Crystal	Space group	Functional	Result
(NH4)2ReI6	P4/mnc, no. 128	r2SCAN+rVV10	2p orbital population per N atom (occupied states) 4.2; N 2p-band center vs. VBM (occupied states) -9.34 eV; 1s orbital population per H atom (occupied states) 0.5; H 1s-band center vs. VBM (occupied states) -9.33 eV; 5d orbital population per Re atom (occupied states) 5.6; Re 5d-band center vs. VBM (occupied states) -2.69 eV
Sr2MnPt4Si3	P-4m2, no. 115	DFT (r2SCAN)	shortest Pt–Si distance 2.43 Å; shortest Mn–Pt distance 2.54 Å; shortest Sr–Pt distance 3.27 Å